Calculated properties

Within r2SCAN+U, Na₄CuMo₃O₁₂ (space group P1̄) is found to have a computed bandgap of 2.52 eV.
C₆H₇N₃O₃ (space group P2₁/c) (+0.8% biaxial strain parallel to (001)) was studied in HSE06+D3(BJ), where its computed bandgap equals 4.19 eV.